With r²SCAN + spin-orbit coupling, we obtain for ThSiSe (I4/mmm) (remark: The undoped crystal's own electrons and holes change the coefficient by 10 μV/K or more up to 10²⁰ per cm³ at 300 K, up to 10²¹ at 600 K and up to 10²¹ at 900 K, and the second set's often at heavier doping and lower temperature too. Those values hang on the overlap, and on giving electrons and holes the same relaxation time. r2SCAN can close a real gap. HSE06 gives these bands no gap) a S_undoped(900 K) of 24 μV/K.